First-principles data

Ni13Nd3B2 (P6/mmm, No. 191) was studied in LDA (remark: 4f moments left out), where its spin magnetic moment of Ni equals 0.15 μB. Within vdW-DF3-opt2, cubic antiperovskite Ni3MgC is found to have a spin magnetic moment of Ni of 0.00 μB.